Computed values

CaMgMn$_2$Si$_2$ (calcium magnesium manganese silicide) [P4mm, no. 99] by DFT-r2SCAN → cell volume V (Z = 1) 112.9 Å³
Mg-Y-Ir-Ga compound MgYIr$_2$Ga$_2$ [P-3m1, no. 164] by DFT-HSE06 → cell volume V 105.2 Å³, number of formula units Z 1
Pd-Pt-Ag compound PdPt$_5$Ag$_2$ [Immm, no. 71] by DFT-HSE06 → cell volume V 248.2 Å³, number of atoms in the cell 16, volume per atom 15.51 Å³
Pr-Hg compound PrHg [Pm-3m, no. 221] by DFT-r2SCAN → cell volume V 56.74 Å³, number of atoms in the cell 2
Sr$_5$Sb$_3$F [I4/mcm, no. 140] by r2SCAN+rVV10 → cell volume V 1165 Å³, number of atoms in the cell 36, volume per atom 32.36 Å³
RbLi2Mn2SiAs [P4/nmm] by DFT-r2SCAN → cell volume V 272.3 Å³, number of atoms in the cell 14
HfTi$_3$O$_8$ (hafnium titanium oxide) [C222, no. 21] by DFT-PBEsol → cell volume V 287.0 Å³, number of atoms in the cell 24
Ba-Sr-Ni compound Ba$_3$Sr$_{15}$Ni$_2$ [R3m, no. 160] by DFT-r2SCAN → cell volume V (hexagonal axes, 60 atoms) 3143 Å³
Nb$_2$SiB [P6$_3$/mmc, no. 194] by DFT-r2SCAN → cell volume V 116.0 Å³, number of atoms in the cell 8
HfTiNb$_2$N$_4$ (hafnium titanium niobium nitride) [P2/m, no. 10] by LAK → cell volume V (8 atoms) 87.50 Å³, volume per atom 10.94 Å³
AgHg2GaS4 [Pmn21] by r2SCAN+rVV10 → cell volume V 373.6 Å³, number of atoms in the cell 16
Fr$_3$RbNa$_2$BiAs [P3m1, no. 156] by PET-MAD-S 1.6 (machine-learned potential) → cell volume V (8 atoms) 366.2 Å³
BaZnO$_2$ (barium zinc oxide) [P3$_1$21, no. 152] by r2SCAN+rVV10 → cell volume V (12 atoms) 199.0 Å³
TmBO$_3$ (thulium orthoborate) [Cmcm, no. 63] by DFT-r2SCAN → cell volume V (60 atoms) 625.2 Å³, volume per atom 10.42 Å³
Co$_{11}$Pb$_4$Si (cobalt lead silicide) [Pm-3m, no. 221] by DFT (LDA) → cell volume V (16 atoms) 205.5 Å³
Cs5CuSb2 [R-3m] by r2SCAN+D3(BJ) → cell volume V (hexagonal axes) 1043 Å³, number of formula units Z 3
Al$_3$GaTe$_{10}$ (aluminum gallium telluride) [P1, no. 1] by r2SCAN+D3(BJ) → cell volume V 453.4 Å³, number of formula units Z 1
Ba-Sn-Bi compound BaSn$_2$Bi [P4/mmm, no. 123] by DFT-r2SCAN → cell volume V (Z = 1) 127.8 Å³
PtS (platinous sulfide) [P6$_3$mc, no. 186] by SOGGA (remark: doubtful: it relaxed to a cell whose proportions differ from the given one's by over 8%) → cell volume V (4 atoms) 70.17 Å³, volume per atom 17.54 Å³
Fe3Ir [P2/m] by DFT-r2SCAN → cell volume V (4 atoms) 51.16 Å³
GdNiBC [P4/nmm, no. 129] by DFT-r2SCAN → cell volume V 98.56 Å³, number of atoms in the cell 8
ScAlCO [P6$_3$mc, no. 186] by r2SCANh → cell volume V (Z = 2) 92.32 Å³, volume per atom 11.54 Å³
MoBr2F [Immm] by r2SCAN+rVV10 → cell volume V (Z = 2) 191.7 Å³
K$_2$NaZnF$_6$ (potassium sodium zinc fluoride) [Fm-3m, no. 225] by DFT-PBEsol → cell volume V 570.1 Å³, number of formula units Z 4, volume per atom 14.25 Å³